DFT results

formula  symmetry  system  experimental value  method  WF [eV]
nickel disilicide (NiSi<sub>2</sub>)  Cmce, no. 64  (001) facet, 2 Si termination above Si  NiSi2 (Fm-3m): work function 5.03 eV  r²SCAN  4.72
AlMg<sub>4</sub> (110) surface  Immm, no. 71  AlMg4 termination above AlMg4  -  r²SCAN  3.75
Li2LaTa2O7  I4/mmm  (103) surface, ending in half a plane of O over O and Li  -  r²SCAN  2.73
Ca<sub>4</sub>GaIr (010) surface  C2/c, no. 15  2 Ca termination above Ga  -  r²SCAN  2.92